Calculated properties

Sr2PtSbO6 (space group C2/m) was studied in r2SCAN, where its vibrational entropy (50 K) equals 18 J/(mol K), its vibrational entropy (100 K) equals 64 J/(mol K), its vibrational entropy (200 K) equals 153 J/(mol K), its vibrational entropy (298 K) equals 225 J/(mol K), its vibrational entropy (600 K) equals 378 J/(mol K) and its vibrational entropy (1000 K) equals 500 J/(mol K).
YbCu4Al8 (space group I4/mmm) was studied in r2SCAN, where its vibrational entropy (50 K) equals 22 J/(mol K), its vibrational entropy (100 K) equals 95 J/(mol K), its vibrational entropy (200 K) equals 244 J/(mol K), its vibrational entropy (298 K) equals 356 J/(mol K), its vibrational entropy (600 K) equals 571 J/(mol K) and its vibrational entropy (1000 K) equals 733 J/(mol K).
Within r2SCAN, Zn2ZrF8 (space group C2/m) is found to have a vibrational entropy (50 K) of 24 J/(mol K), a vibrational entropy (100 K) of 82 J/(mol K), a vibrational entropy (200 K) of 196 J/(mol K), a vibrational entropy (298 K) of 283 J/(mol K), a vibrational entropy (600 K) of 459 J/(mol K) and a vibrational entropy (1000 K) of 595 J/(mol K).
Ca3CoScO6 (space group R-3c) was studied in r²SCAN+U, where its vibrational entropy (50 K) equals 4 J/(mol K), its vibrational entropy (100 K) equals 33 J/(mol K), its vibrational entropy (200 K) equals 116 J/(mol K), its vibrational entropy (298 K) equals 191 J/(mol K), its vibrational entropy (600 K) equals 359 J/(mol K) and its vibrational entropy (1000 K) equals 493 J/(mol K).